At the HSE06 level, nitrogen at a substitutional site paired with bismuth at a substitutional site in α-germanium (remark: shallow levels aren't counted) shows an only thermodynamically stable charge state of 0 e.
According to HSE06, silicon-site phosphorus paired with silicon-site gallium in 4H-silicon carbide in P6$_3$mc, No. 186 (remark: shallow levels aren't counted) has an only thermodynamically stable charge state of 0 e.
According to HSE06, gallium-site scandium paired with nitrogen-site oxygen in wurtzite gallium nitride in P6$_3$mc, No. 186 (remark: shallow levels aren't counted) has an only thermodynamically stable charge state of 1 e.